{"compound": "Re3C", "space_group": "R-3m", "method": "r2SCAN", "conventional cell volume (hexagonal axes, 12 atoms) [Å³]": 149.2}